compound	space group	theory	calculated band gap with spin-orbit coupling [eV]
RhSb3S8	R-3m	HSE06	0.00
Ba3Au3As2	Cmcm	r2SCAN+rVV10	0.00
Y2AlSn	Amm2	r2SCAN	0.00
Ta4Rh5Ir	P-1	r2SCAN	0.00